crystal  space group  case  functional  remark  result
CuGaTe₂  P3m1, no. 156  holes in the valence band  r²SCAN + spin-orbit coupling  The undoped crystal's own electrons and holes change the coefficient by 10 μV/K or more up to 10²⁰ per cm³ at 300 K, up to 10²¹ at 600 K and up to 10²¹ at 900 K, and the second set's often at heavier doping and lower temperature too. Those values, of which some even have their sign reversed, hang on the overlap, and on giving electrons and holes the same relaxation time. r2SCAN can close a real gap  S at carrier concentration 1e+18 cm⁻³ and T = 600 K -72 uV/K; S at carrier concentration 1e+19 cm⁻³ and T = 600 K -70 uV/K; S at carrier concentration 1e+20 cm⁻³ and T = 600 K -58 uV/K; S at carrier concentration 1e+21 cm⁻³ and T = 600 K 50 uV/K
PbFCl-type LaOCl  -  conduction electrons  r²SCAN + spin-orbit coupling  -  S at carrier concentration 1e+18 cm⁻³ and T = 600 K -559 uV/K; S at carrier concentration 1e+19 cm⁻³ and T = 600 K -362 uV/K; S at carrier concentration 1e+20 cm⁻³ and T = 600 K -176 uV/K; S at carrier concentration 1e+21 cm⁻³ and T = 600 K -48 uV/K
CaGeO₃ wollastonite  P-1, no. 2  conduction electrons  HSE06 + spin-orbit coupling  -  S at carrier concentration 1e+18 cm⁻³ and T = 600 K -482 uV/K; S at carrier concentration 1e+19 cm⁻³ and T = 600 K -287 uV/K; S at carrier concentration 1e+20 cm⁻³ and T = 600 K -116 uV/K
isokite (CaMg(PO₄)F)  -  conduction electrons  r²SCAN + spin-orbit coupling  -  S at carrier concentration 1e+18 cm⁻³ and T = 600 K -498 uV/K; S at carrier concentration 1e+19 cm⁻³ and T = 600 K -302 uV/K; S at carrier concentration 1e+20 cm⁻³ and T = 600 K -127 uV/K
InSiTe3  C2/m  electrons  HSE06 + spin-orbit coupling  -  S at carrier concentration 1e+18 cm⁻³ and T = 600 K -603 uV/K; S at carrier concentration 1e+19 cm⁻³ and T = 600 K -406 uV/K; S at carrier concentration 1e+20 cm⁻³ and T = 600 K -220 uV/K; S at carrier concentration 1e+21 cm⁻³ and T = 600 K -79 uV/K
BaB6  Pm-3m  electrons  HSE06 + spin-orbit coupling  -  S at carrier concentration 1e+18 cm⁻³ and T = 600 K -213 uV/K; S at carrier concentration 1e+19 cm⁻³ and T = 600 K -303 uV/K; S at carrier concentration 1e+20 cm⁻³ and T = 600 K -134 uV/K
InSiS₃  P-31m, no. 162  conduction electrons  r²SCAN + spin-orbit coupling  -  S at carrier concentration 1e+18 cm⁻³ and T = 600 K -406 uV/K; S at carrier concentration 1e+19 cm⁻³ and T = 600 K -220 uV/K; S at carrier concentration 1e+20 cm⁻³ and T = 600 K -116 uV/K; S at carrier concentration 1e+21 cm⁻³ and T = 600 K -77 uV/K
SrYCuSe₂S  Cmcm, no. 63  conduction electrons  r²SCAN + spin-orbit coupling  -  S at carrier concentration 1e+18 cm⁻³ and T = 600 K -522 uV/K; S at carrier concentration 1e+19 cm⁻³ and T = 600 K -326 uV/K; S at carrier concentration 1e+20 cm⁻³ and T = 600 K -146 uV/K; S at carrier concentration 1e+21 cm⁻³ and T = 600 K -43 uV/K
MgGaAlTe₄  I-4, no. 82  holes in the valence band  r²SCAN + spin-orbit coupling  -  S at carrier concentration 1e+18 cm⁻³ and T = 600 K 631 uV/K; S at carrier concentration 1e+19 cm⁻³ and T = 600 K 434 uV/K; S at carrier concentration 1e+20 cm⁻³ and T = 600 K 244 uV/K; S at carrier concentration 1e+21 cm⁻³ and T = 600 K 93 uV/K
SrAg2SnS4  I222  holes  r²SCAN + spin-orbit coupling  The undoped crystal's own electrons and holes change the coefficient by 10 μV/K or more up to 10¹⁸ per cm³ at 600 K and up to 10¹⁹ at 900 K, and the second set's often at heavier doping and lower temperature too. Those values hang on the gap, and on giving electrons and holes the same relaxation time. r2SCAN usually makes a gap too narrow. HSE06 gives these bands a gap of 1.11 eV  S at carrier concentration 1e+18 cm⁻³ and T = 600 K 482 uV/K; S at carrier concentration 1e+19 cm⁻³ and T = 600 K 299 uV/K; S at carrier concentration 1e+20 cm⁻³ and T = 600 K 126 uV/K
TiSnO₄  I-4m2, no. 119  holes in the valence band  HSE06 + spin-orbit coupling  -  S at carrier concentration 1e+18 cm⁻³ and T = 600 K 808 uV/K; S at carrier concentration 1e+19 cm⁻³ and T = 600 K 610 uV/K; S at carrier concentration 1e+20 cm⁻³ and T = 600 K 412 uV/K; S at carrier concentration 1e+21 cm⁻³ and T = 600 K 216 uV/K
Ag₂Te₄O₁₁  P-1, no. 2  conduction electrons  HSE06 + spin-orbit coupling  -  S at carrier concentration 1e+18 cm⁻³ and T = 600 K -641 uV/K; S at carrier concentration 1e+19 cm⁻³ and T = 600 K -444 uV/K; S at carrier concentration 1e+20 cm⁻³ and T = 600 K -256 uV/K; S at carrier concentration 1e+21 cm⁻³ and T = 600 K -86 uV/K